Computed values

r²SCAN predicts that CuS2Y (#19) has a compliances at 0 K (S11) of 15.5 1/TPa, a compliances at 0 K (S22) of 13.6 1/TPa, a compliances at 0 K (S33) of 12.1 1/TPa, a compliances at 0 K (S12) of -5.61 1/TPa, a compliances at 0 K (S13) of -5.66 1/TPa and a compliances at 0 K (S23) of -2.94 1/TPa.